Crystal & Space group & Method & Result \\
\hline
calcium thioaluminate & P-42m & DFT-r2SCAN & min. optical phonon freq. at Γ (imag. as negative) 99.19 cm^-1 \\
ordered Hf0.5Zr0.5O2 & P-421m & DFT-r2SCAN & min. optical phonon freq. at Γ (imag. as negative) 96.35 cm^-1; directionally averaged lattice thermal conductivity κ_L at 300 K 16.45 W m⁻¹ K⁻¹; in-plane (⊥ c) lattice thermal conductivity at 300 K 14.82 W m⁻¹ K⁻¹; κ_ph ∥ c at 300 K 19.70 W m⁻¹ K⁻¹; isotropic average of the lattice thermal conductivity tensor at 300 K in the absence of isotopic disorder 16.57 W m⁻¹ K⁻¹ \\